First-principles data

Calculations on Ba2Mg2P3 (space group C2/m) (at 300 K) with r²SCAN+rVV10 yield a cubic anharmonic force as a percentage of the harmonic force at classical thermal displacements of 19, a percentage share of four-phonon interactions in the scattering of heat-conducting phonons of 6 and a wave-like tunneling share of κ_L in percent of 5.

Calculations on GeMnNi2 (space group Cmcm) with r2SCAN yield a V_zz(Ni) of -1.35 ×10²¹ V/m², a nickel electric field gradient (EFG) asymmetry parameter of 0.37, a Ni quadrupolar coupling constant C_Q (absolute value) of 5.27 MHz, a highest Ni NQR frequency of 2.70 MHz, a V_zz(Mn) of 3.19 ×10²¹ V/m² and a manganese electric field gradient (EFG) asymmetry parameter of 0.03.